Simulation summary

Calculations on the (101) surface of Na2LiBe2F7 (space group P-421m) (ending in F (out of 3 F) over Na, 2 F (out of 3 F) and Be, from the bulk band edges) with HSE06 yield a surface ionization energy of 10.22 eV.

Calculations on the (001) surface of ZnPt3O6 (space group Cmmm) (ending in half a plane of Pt2O2 over ZnPtO4, from the bulk band edges) with r²SCAN yield a surface ionization energy of 6.17 eV.

Calculations on YLuO₃ (211̄) (space group #5) (3 O termination above 3 O and 3 O, from the bulk band edges) with r²SCAN yield a surface ionization energy of 6.05 eV.

With r²SCAN, we obtain for the (001) surface of VSe2I2 (space group C2/m) a surface ionization energy of 5.76 eV.

With HSE06, we obtain for MgAgF₃ (101̄4) (space group #167) (F termination above AgMgF, from the bulk band edges) a surface ionization energy of 8.12 eV.

With HSE06, we obtain for PdKPS₄ (102) (space group #136) (a half-occupied layer of P termination above S, from the bulk band edges) a surface ionization energy of 6.14 eV.

Calculations on CrLa₂N₄ (101) (space group #62) (2 N termination above La, from the bulk band edges) with HSE06 yield a surface ionization energy of 4.39 eV.

With HSE06, we obtain for BiAg₃Y₂S₆ (201̄) (space group #12) (a half-occupied layer of Ag termination above Ag and 3 S, from the bulk band edges) a surface ionization energy of 4.85 eV.

With HSE06, we obtain for δ-lithium aluminate (110) (5.5 Å film) a surface ionization energy of 7.04 eV.

Calculations on the (10-10) surface of LuCdAsSe (space group P63mc) with r2SCAN+rVV10 yield a surface ionization energy of 5.20 eV.

With HSE06, we obtain for scheelite-type lutetium orthovanadate (101) (space group #88) (Lu termination above O, from the bulk band edges) a surface ionization energy of 7.04 eV.

With HSE06, we obtain for RhCaSb₂ (112̄0) (space group #160) (8.5 Å film) a surface ionization energy of 4.01 eV.

With r2SCAN+rVV10, we obtain for C₄N₄S₃ (110) (space group #60) a surface ionization energy of 6.57 eV.

Calculations on YTlTe₂ (011̄2) (space group #166) (Te termination above TlY, from the bulk band edges) with HSE06 yield a surface ionization energy of 4.93 eV.

With HSE06, we obtain for layered hexagonal MoMgN₂ (101̄1) (Mg termination above Mo, from the bulk band edges) a surface ionization energy of 3.33 eV.

Calculations on the (11-1) surface of Ag2Al2Te3S (space group C2) (ending in AlTe over Te, from the bulk band edges) with r2SCAN+rVV10 yield a surface ionization energy of 5.50 eV.

With r²SCAN, we obtain for Al₃LaO₆ (110) (space group #15) (O termination above LaAlO₂, from the bulk band edges) a surface ionization energy of 8.32 eV.

With r2SCAN+rVV10, we obtain for the (001) surface of Pb2IClF2 (space group P4/nmm) a surface ionization energy of 6.84 eV.

With r²SCAN, we obtain for BaSb₂O₇B₂ (001) (space group #63) a surface ionization energy of 5.98 eV.

Calculations on 9R-barium ruthenate (101̄4) (space group #166) (a half-occupied layer of O termination above Ru, from the bulk band edges) with r²SCAN yield a surface ionization energy of 4.47 eV.

With HSE06, we obtain for sodium alanate (112) (space group #88) (H termination above H, from the bulk band edges) a surface ionization energy of 7.42 eV.

Calculations on the (111) surface of K2MnF6 (space group Fm-3m) (ending in K over 3 F, from the bulk band edges) with r2SCAN+U yield a surface ionization energy of 8.31 eV.

With HSE06, we obtain for the (100) surface of MnSiO3 (space group P21/c) (ending in half a plane of Mn over 2 O, O and Si, from the bulk band edges) a surface ionization energy of 4.71 eV.

Calculations on VO₁₂S₃ (010) (space group #2) (O termination above 4 O, from the bulk band edges) with r2SCAN+rVV10 yield a surface ionization energy of 8.86 eV.

Calculations on the (001) surface of LaMnAsTe (space group I-4m2) with r2SCAN+rVV10 yield a surface ionization energy of 5.40 eV.

Calculations on the (100) surface of PbTi3O7 (space group P21/m) (ending in half a plane of Pb over O, from the bulk band edges) with r²SCAN yield a surface ionization energy of 5.56 eV.

Calculations on ScYN₂ (001) (space group #141) (7.0 Å film) with MS2 yield a surface ionization energy of 3.35 eV.

With r²SCAN, we obtain for ScInAs₂O₈ (112) (space group #12) a surface ionization energy of 7.62 eV.

With HSE06, we obtain for rubidium pentasulfide (001) (space group #19) (S termination above RbS, from the bulk band edges) a surface ionization energy of 5.16 eV.

With r2SCAN+D4, we obtain for the (010) surface of In2Ga3AsSb4 (space group Imm2) (8.8 Å film) a surface ionization energy of 4.69 eV.

Calculations on C₈H₂Cu₂O₆ (022̄1) (space group #148) (O termination above 2 O (out of HCO₂), HC (out of HCO₂) and Cu, from the bulk band edges) with r2SCAN+rVV10 yield a surface ionization energy of 6.41 eV.

Calculations on the (010) surface of Ba2LaBiO6 (space group C2/m) with r2SCAN+rVV10 yield a surface ionization energy of 4.55 eV.